Computed values

We ran r2SCAN+rVV10 on LaRuCo2 (space group C2/m) and found that its cell volume (8 atoms) is 149.9 Å³ and its volume per atom is 18.74 Å³.

We ran PET-OMat-S (machine-learned potential) on Y3PtIn5 (space group P-62m) and found that its cell volume is 220.1 Å³ and its number of atoms in the cell is 9.

We ran DFT (PBEsol) on PdAu2Zn6 (space group C2/m) and found that its cell volume (Z = 2) is 260.0 Å³.

We ran optB88-vdW on rocksalt magnesia and found that its cell volume (8 atoms) is 77.31 Å³.

When ordered BaGaAlSe3.5S0.5 (space group Cm) is calculated with DFT (PBEsol), the cell volume (28 atoms) is 773.5 Å³.

When La3Os2O10 (space group C2/m) is calculated with DFT (r2SCAN), the cell volume is 395.4 Å³, the number of formula units Z is 2 and the volume per atom is 13.18 Å³.

When ordered HgS0.25Se0.5Te0.25 (space group R3m) is calculated with PET-OMat-S (machine-learned potential), the cell volume (hexagonal axes, 24 atoms) is 751.8 Å³.

When α′-NaV2O5 is calculated with HSE06+D3, the cell volume (16 atoms) is 185.8 Å³ and the volume per atom is 11.61 Å³.

We ran DFT (r2SCAN) on Li2CuGa4 (space group P4/mmm) and found that its cell volume (Z = 1) is 107.0 Å³ and its volume per atom is 15.29 Å³.

When Rb2CuAuO4 (space group Amm2) is calculated with DFT (r2SCAN), the cell volume is 331.0 Å³ and the number of atoms in the cell is 16.

We ran DFT (r2SCAN) on CdSr2MoO5 (space group Immm) and found that its cell volume (Z = 2) is 288.4 Å³.

When niobium(IV) oxide (space group I4_1/amd) is calculated with DFT (PBEsol), the cell volume (12 atoms) is 139.5 Å³.

When LiCuSb (space group P6_3mc) is calculated with SevenNet-0 (machine-learned potential) (remark: doubtful: it relaxed to a cell whose proportions differ from the given one's by over 8%), the cell volume is 110.5 Å³ and the number of formula units Z is 2.

We ran DFT (r2SCAN) on Fe9Ge3O16 (space group R3m) and found that its cell volume (hexagonal axes, Z = 3) is 876.1 Å³.

When Y2Fe3Co4C3 (space group P6/mmm) is calculated with DFT (PBE), the cell volume is 271.9 Å³, the number of atoms in the cell is 24 and the volume per atom is 11.33 Å³.

When KNaCdSnS4 (space group I-4) is calculated with DFT (PBEsol), the cell volume is 420.1 Å³ and the number of formula units Z is 2.